formula	space group	system	theory	result
Sr2Ca6IrPt	Fm-3m	-	DFT (r2SCAN)	bare Drude plasma energy 3.39 eV; lowest volume plasmon energy Ep 5.62 eV; localized surface plasmon resonance quality factor −ε1/ε2 at 633 nm 0.40; opaque-surface solar absorptance α_sol 42 %; T_lum (film thickness 10 nm) 45 %; avg. Im ε_inter for λ from 800 to 2500 nm 26
tetragonal NbBO4	I-4, No. 82	-	DFT (r2SCAN)	occupation n_4d per Nb atom 2.7; niobium 4d band centre (filled states only, valence band top at zero) -3.48 eV; occupation n_2p per B atom 0.9; boron 2p band centre (filled states only, valence band top at zero) -5.13 eV; occupation n_2p per O atom 4.8; oxygen 2p band centre (filled states only, valence band top at zero) -2.45 eV
hexagonal YAgO2	P63/mmc, No. 194	n-type carriers	HSE06 + SOC	Seebeck coefficient at 900 K and a carrier concentration of 1e+18 cm⁻³ -589 μV K⁻¹; Seebeck coefficient at 900 K and a carrier concentration of 1e+19 cm⁻³ -391 μV K⁻¹; Seebeck coefficient at 900 K and a carrier concentration of 1e+20 cm⁻³ -202 μV K⁻¹
Ba2Ag3ZnAl4	P-4m2	-	DFT (r2SCAN)	occupation n_5p per Ba atom 6.0; occupied Ba 5p band centre relative to EF -13.37 eV; occupation n_4d per Ag atom 9.8; occupied Ag 4d band centre relative to EF -5.31 eV; occupation n_3d per Zn atom 10; occupied Zn 3d band centre relative to EF -7.33 eV